We ran DFT-r2SCAN on Sr₂Pt₃CuGe₄ (P4̄m2, tetragonal) and found that its volumetric mass density is 9.51 g/cm³.

We ran DFT-r2SCAN on Sc2NiIr3Si4 (P-4m2) and found that its shear modulus of elasticity is 57.6 GPa, its elastic modulus (E) is 157 GPa, its Poisson's ratio (μ) is 0.36, its volumetric mass density is 9.09 g/cm³, its hydrostatic bulk modulus is 184 GPa and its A^U is 0.34.

When NaScBi2O6 (R3) is calculated with r2SCAN+D3(BJ)-ATM (remark: doubtful), the average ε∞ is 5.839 and the isotropically averaged refractive index n(λ → ∞) is 2.416.

We ran DFT-HSE06 on KRa₂Cr₂F₁₁ (I4/mmm, tetragonal) and found that its theoretical smallest direct gap is 5.93 eV and its theoretical band gap including spin-orbit coupling is 5.85 eV.